DFT results

Task: estimate the HSE result for K2RaSnPo4 (I-42m).
Answer: computed bandgap energy 1.05 eV

Q: What does vdW-DF-C09 give for La8SiGe7 (Cm)?
A: The computed bandgap energy is 0.00 eV.

Q: What does HSE give for YPt2Sb (P6_3/mmc)?
A: The computed bandgap energy is 0.00 eV.

Q: What does r2SCAN+rVV10 give for HgC3N2H6Cl2 (Fddd)?
A: The computed bandgap energy is 2.78 eV.

Experimentally, Si3N4 (amorphous) has a band gap of 5.0 eV (298 K).
Task: estimate the MS1 result for beta-silicon nitride.
Answer: computed bandgap energy 5.00 eV

Task: estimate the r²SCAN result for BaIn(AsO4)2 (C2/m).
Answer: computed bandgap energy 0.00 eV

Task: estimate the HSE result for Cs2CeGe3O9 (P6_3/m).
Answer: computed bandgap energy 4.31 eV

Q: What does r²SCAN give for Li2UPuN4 (I-4m2)?
A: The computed bandgap energy is 0.73 eV.

Q: What does HISS give for cupric oxide (F-43m) (uniaxial [110] strain of -1.2%)?
A: The computed bandgap energy is 0.00 eV.

Task: estimate the PBEsol+D3 result for Sr2LuBiO6 (C2/m) ((010) plane strained biaxially by +1.6%, remaining dimensions unchanged).
Answer: computed bandgap energy 1.74 eV

Q: What does HSE give for PdPt2BiTe (P2_1/m)?
A: The computed bandgap energy is 0.00 eV.

Task: estimate the GGA-PBEsol result for NiZnGe (Imma).
Answer: computed bandgap energy 0.00 eV